Simulation summary

crystal & space group & system & functional & remark & result \\
\hline
cubic SeZn & Fm-3m & - & r²SCAN+D3(BJ) & - & ⟨vF⟩ 4.616 10⁵ m/s; relative energy vs. the sphalerite-type polymorph 296.8 meV/atom \\
hexagonal close-packed Zn & - & -2.4% biaxial strain in the (0001) plane & PBEsol & doubtful & ⟨vF⟩ 13.71 10⁵ m/s; strain energy per atom 8.165 meV/atom \\
nickeline (NiAs) & P63/mmc & -2% biaxial strain in the (0001) plane & revPBE & doubtful & ⟨vF⟩ 5.427 10⁵ m/s \\
WNb & Pm-3m & - & r2SCAN & doubtful & ⟨vF⟩ 7.859 10⁵ m/s \\
hexagonal IrRu & P-6m2 & - & vdW-DF-cx & doubtful & ⟨vF⟩ 5.482 10⁵ m/s \\
cubic In3Rh & Pm-3m & - & r2SCAN & - & ⟨vF⟩ 4.988 10⁵ m/s \\
B2 CuPd & Pm-3m & at 5 GPa & PBE & - & ⟨vF⟩ 3.829 10⁵ m/s; direction-averaged ωp 5.837 eV; orientation-averaged ρλ product 9.170 10⁻¹⁶ Ω m² \\
hexagonal PdTe & P6_3/mmc & on the lattice of ScTe & AM05 & doubtful & ⟨vF⟩ 4.489 10⁵ m/s \\